Calculated properties

At the r²SCAN level, PtCuZn6 [R-3m] shows a Pt 5d PDOS at EF (states/eV/Pt atom) of 0.19, a Cu 3d PDOS at EF (states/eV/Cu atom) of 0.050 and a Zn 3d PDOS at EF (states/eV/Zn atom) of 0.005.
According to r²SCAN, Yb5Si3 [P63/mcm] has an Yb 5d PDOS at EF (states/eV/Yb atom) of 0.24, an Yb 4f PDOS at EF (states/eV/Yb atom) of 3.86 and a Si 3p PDOS at EF (states/eV/Si atom) of 0.33.
According to r²SCAN, Nb4GaB2P [P-6m2] has a Nb 4d PDOS at EF (states/eV/Nb atom) of 0.37, a Ga 4s PDOS at EF (states/eV/Ga atom) of 0.002, a Ga 4p PDOS at EF (states/eV/Ga atom) of 0.057, a B 2p PDOS at EF (states/eV/B atom) of 0.015 and a P 3p PDOS at EF (states/eV/P atom) of 0.033.
According to r²SCAN, Sr2Mg3Au2 [C2/m] has a Sr 4d PDOS at EF (states/eV/Sr atom) of 0.66 and an Au 5d PDOS at EF (states/eV/Au atom) of 0.038.
At the r²SCAN level, Hf4AgIn5 [P4/mmm] shows a Hf 5d PDOS at EF (states/eV/Hf atom) of 0.84, an Ag 4d PDOS at EF (states/eV/Ag atom) of 0.042, an In 5s PDOS at EF (states/eV/In atom) of 0.033 and an In 5p PDOS at EF (states/eV/In atom) of 0.21.
At the r2SCAN+U level, Ca2Mn2O5 [Cm] shows a Ca 3d PDOS at EF (states/eV/Ca atom) of 0.003, a Mn 3d PDOS at EF (states/eV/Mn atom) of 0.15 and an O 2p PDOS at EF (states/eV/O atom) of 0.048.
According to r²SCAN, TiV5Sn2 [P-4m2] has a Ti 3d PDOS at EF (states/eV/Ti atom) of 0.96, a V 3d PDOS at EF (states/eV/V atom) of 0.53, a Sn 5s PDOS at EF (states/eV/Sn atom) of 0.011 and a Sn 5p PDOS at EF (states/eV/Sn atom) of 0.12.
At the r2SCAN+rVV10 level, SrRhBi2 [Cmcm] shows a Sr 4d PDOS at EF (states/eV/Sr atom) of 0.21, a Rh 4d PDOS at EF (states/eV/Rh atom) of 0.55, a Bi 6s PDOS at EF (states/eV/Bi atom) of 0.040 and a Bi 6p PDOS at EF (states/eV/Bi atom) of 0.32.
According to r2SCAN+rVV10, Y8Si3Te4Se [R-3m] has an Y 4d PDOS at EF (states/eV/Y atom) of 0.44, a Si 3p PDOS at EF (states/eV/Si atom) of 0.087, a Te 5s PDOS at EF (states/eV/Te atom) of 0.002, a Te 5p PDOS at EF (states/eV/Te atom) of 0.064 and a Se 4p PDOS at EF (states/eV/Se atom) of 0.037.
According to r²SCAN, BaMg5Cu2 [Immm] has a Ba 5d PDOS at EF (states/eV/Ba atom) of 1.58 and a Cu 3d PDOS at EF (states/eV/Cu atom) of 0.057.
According to r²SCAN, Y5Mg4Al [P4/mmm] has an Y 4d PDOS at EF (states/eV/Y atom) of 1.00 and an Al 3p PDOS at EF (states/eV/Al atom) of 0.28.
According to r²SCAN, LaNiSi2 [Cmmm] has a La 5d PDOS at EF (states/eV/La atom) of 0.54, a La 4f PDOS at EF (states/eV/La atom) of 0.072, a Ni 3d PDOS at EF (states/eV/Ni atom) of 0.64 and a Si 3p PDOS at EF (states/eV/Si atom) of 0.23.
According to r²SCAN, MnTi3S6 [P-31c] has a Mn 3d PDOS at EF (states/eV/Mn atom) of 0.19, a Ti 3d PDOS at EF (states/eV/Ti atom) of 1.19 and a S 3p PDOS at EF (states/eV/S atom) of 0.080.
At the r²SCAN level, Pt4Ga3Ge [Pm] shows a Pt 5d PDOS at EF (states/eV/Pt atom) of 0.18, a Ga 4s PDOS at EF (states/eV/Ga atom) of 0.057, a Ga 4p PDOS at EF (states/eV/Ga atom) of 0.31, a Ge 4s PDOS at EF (states/eV/Ge atom) of 0.060 and a Ge 4p PDOS at EF (states/eV/Ge atom) of 0.39.
At the r²SCAN level, Zr2Pd4GaAl [P-3m1] shows a Zr 4d PDOS at EF (states/eV/Zr atom) of 1.11, a Pd 4d PDOS at EF (states/eV/Pd atom) of 0.17, a Ga 4s PDOS at EF (states/eV/Ga atom) of 0.028, a Ga 4p PDOS at EF (states/eV/Ga atom) of 0.79 and an Al 3p PDOS at EF (states/eV/Al atom) of 0.86.
At the r²SCAN level, NpNi2Ge2 [I4/mmm] shows a Np 6d PDOS at EF (states/eV/Np atom) of 0.65, a Np 5f PDOS at EF (states/eV/Np atom) of 0.50, a Ni 3d PDOS at EF (states/eV/Ni atom) of 0.82, a Ge 4s PDOS at EF (states/eV/Ge atom) of 0.035 and a Ge 4p PDOS at EF (states/eV/Ge atom) of 0.32.
According to r2SCAN+rVV10, Sb4As3Se [Pm] has a Sb 5s PDOS at EF (states/eV/Sb atom) of 0.021, a Sb 5p PDOS at EF (states/eV/Sb atom) of 0.47, an As 4s PDOS at EF (states/eV/As atom) of 0.056, an As 4p PDOS at EF (states/eV/As atom) of 0.12 and a Se 4p PDOS at EF (states/eV/Se atom) of 0.22.
At the r²SCAN level, Ag3IrCl2F6 [C2/m] shows an Ag 4d PDOS at EF (states/eV/Ag atom) of 0.044, an Ir 5d PDOS at EF (states/eV/Ir atom) of 0.40, a Cl 3p PDOS at EF (states/eV/Cl atom) of 0.036 and a F 2p PDOS at EF (states/eV/F atom) of 0.039.
At the r2SCAN+rVV10 level, Ag5PTe2Se4 [Amm2] shows an Ag 4d PDOS at EF (states/eV/Ag atom) of 0.057, a P 3p PDOS at EF (states/eV/P atom) of 0.020, a Te 5s PDOS at EF (states/eV/Te atom) of 0.025, a Te 5p PDOS at EF (states/eV/Te atom) of 0.58 and a Se 4p PDOS at EF (states/eV/Se atom) of 0.079.
At the r²SCAN level, HfNbFe2 [Fm-3m] shows a Hf 5d PDOS at EF (states/eV/Hf atom) of 0.49, a Nb 4d PDOS at EF (states/eV/Nb atom) of 0.67 and a Fe 3d PDOS at EF (states/eV/Fe atom) of 0.52.
At the r²SCAN level, Rb7N12Se [R-3] shows a N 2p PDOS at EF (states/eV/N atom) of 0.57 and a Se 4p PDOS at EF (states/eV/Se atom) of 0.072.
At the r²SCAN level, Mn2RhPt9 [P4/mmm] shows a Mn 3d PDOS at EF (states/eV/Mn atom) of 0.17, a Rh 4d PDOS at EF (states/eV/Rh atom) of 1.60 and a Pt 5d PDOS at EF (states/eV/Pt atom) of 0.98.
At the r²SCAN level, B2 GdAg shows a Gd 5d PDOS at EF (states/eV/Gd atom) of 0.77, a Gd 4f PDOS at EF (states/eV/Gd atom) of 0.043 and an Ag 4d PDOS at EF (states/eV/Ag atom) of 0.056.
At the r²SCAN level, Nb14WFe [P4/mmm] shows a Nb 4d PDOS at EF (states/eV/Nb atom) of 0.94, a W 5d PDOS at EF (states/eV/W atom) of 0.74 and a Fe 3d PDOS at EF (states/eV/Fe atom) of 1.10.
At the r2SCAN+rVV10 level, La6BiSe5 [C2/m] shows a La 5d PDOS at EF (states/eV/La atom) of 0.74, a La 4f PDOS at EF (states/eV/La atom) of 0.17, a Bi 6s PDOS at EF (states/eV/Bi atom) of 0.002, a Bi 6p PDOS at EF (states/eV/Bi atom) of 0.13 and a Se 4p PDOS at EF (states/eV/Se atom) of 0.055.
At the r²SCAN level, YMg3Zn8 [P3m1] shows an Y 4d PDOS at EF (states/eV/Y atom) of 1.06 and a Zn 3d PDOS at EF (states/eV/Zn atom) of 0.009.
According to r²SCAN, TaV3C2As2 [P3m1] has a Ta 5d PDOS at EF (states/eV/Ta atom) of 0.49, a V 3d PDOS at EF (states/eV/V atom) of 0.96, a C 2p PDOS at EF (states/eV/C atom) of 0.070, an As 4s PDOS at EF (states/eV/As atom) of 0.016 and an As 4p PDOS at EF (states/eV/As atom) of 0.15.
At the r²SCAN level, La2Pd5Ga [I4mm] shows a La 5d PDOS at EF (states/eV/La atom) of 0.22, a La 4f PDOS at EF (states/eV/La atom) of 0.044, a Pd 4d PDOS at EF (states/eV/Pd atom) of 0.15, a Ga 4s PDOS at EF (states/eV/Ga atom) of 0.036 and a Ga 4p PDOS at EF (states/eV/Ga atom) of 0.66.
According to r²SCAN, Zr3As2P [Immm] has a Zr 4d PDOS at EF (states/eV/Zr atom) of 0.76, an As 4s PDOS at EF (states/eV/As atom) of 0.012, an As 4p PDOS at EF (states/eV/As atom) of 0.14 and a P 3p PDOS at EF (states/eV/P atom) of 0.079.
According to r²SCAN, Mg3Pd4Si [I4/mmm] has a Pd 4d PDOS at EF (states/eV/Pd atom) of 0.25 and a Si 3p PDOS at EF (states/eV/Si atom) of 0.62.
At the r²SCAN level, V2Ni9As [P4/mmm] shows a V 3d PDOS at EF (states/eV/V atom) of 1.68, a Ni 3d PDOS at EF (states/eV/Ni atom) of 0.56, an As 4s PDOS at EF (states/eV/As atom) of 0.034 and an As 4p PDOS at EF (states/eV/As atom) of 0.58.
At the r²SCAN level, Pt7Ga3 [C2/m] shows a Pt 5d PDOS at EF (states/eV/Pt atom) of 0.35, a Ga 4s PDOS at EF (states/eV/Ga atom) of 0.051 and a Ga 4p PDOS at EF (states/eV/Ga atom) of 0.15.